DFT results

## MgY3Ca3S8 (R-3m)
DFT-r2SCAN results
ΔE_hull: 29 meV/atom
atomisation energy per atom: 5.22 eV atom⁻¹
density of states at the Fermi level: 0.20 per eV per atom
bare linear specific-heat coefficient γ_b: 6.9 mJ/(mol K²)
D_calc: 3.21 g/cc

## La8As3PTe4 (R-3m)
r²SCAN+rVV10 results
ΔE_hull: 1 meV/atom
atomisation energy per atom: 5.44 eV atom⁻¹
density of states at the Fermi level: 0.43 per eV per atom
bare linear specific-heat coefficient γ_b: 16.3 mJ/(mol K²)
D_calc: 6.23 g/cc
E_form (SOC): -1.905 eV atom⁻¹

## IrRhY2Si2 (Pmc2_1)
DFT-r2SCAN results
ΔE_hull: 0.0 meV/atom
atomisation energy per atom: 6.15 eV atom⁻¹
density of states at the Fermi level: 0.36 per eV per atom
bare linear specific-heat coefficient γ_b: 5.10 mJ/(mol K²)
D_calc: 8.16 g/cc
E_form (SOC): -1.128 eV atom⁻¹

## Bi2MgCa (P4/nmm)
r²SCAN+rVV10 results
ΔE_hull: 33 meV/atom
atomisation energy per atom: 2.92 eV atom⁻¹
density of states at the Fermi level: 0.24 per eV per atom
bare linear specific-heat coefficient γ_b: 2.24 mJ/(mol K²)
D_calc: 6.81 g/cc
E_form (SOC): -0.626 eV atom⁻¹

## Ni2Y3Ge4 (C2/m)
DFT-r2SCAN results
ΔE_hull: 6 meV/atom
atomisation energy per atom: 4.96 eV atom⁻¹
density of states at the Fermi level: 0.44 per eV per atom
bare linear specific-heat coefficient γ_b: 9.27 mJ/(mol K²)
D_calc: 6.64 g/cc

## Ir3TiLa2Ge4 (P-4m2)
DFT-r2SCAN results
ΔE_hull: 74 meV/atom
atomisation energy per atom: 5.78 eV atom⁻¹
density of states at the Fermi level: 0.68 per eV per atom
bare linear specific-heat coefficient γ_b: 16.0 mJ/(mol K²)
D_calc: 10.31 g/cc
E_form (SOC): -0.830 eV atom⁻¹

## Zr4C2SeS (P-6m2)
DFT-r2SCAN results
ΔE_hull: 2 meV/atom
atomisation energy per atom: 6.90 eV atom⁻¹
density of states at the Fermi level: 0.17 per eV per atom
bare linear specific-heat coefficient γ_b: 3.12 mJ/(mol K²)
D_calc: 6.49 g/cc

## Au5Ag2Mn (I4/mmm)
DFT-r2SCAN results
ΔE_hull: 10 meV/atom
atomisation energy per atom: 3.41 eV atom⁻¹
density of states at the Fermi level: 0.31 per eV per atom
bare linear specific-heat coefficient γ_b: 5.92 mJ/(mol K²)
D_calc: 15.17 g/cc
E_form (SOC): -0.154 eV atom⁻¹